DFT results

- Ru2VSi (Fm-3m): DFT-r2SCAN density 9.11 g/cm³, energy above competing phases -76 meV/atom, cohesive energy 6.13 eV/atom, states at Fermi level 0.51 per eV per atom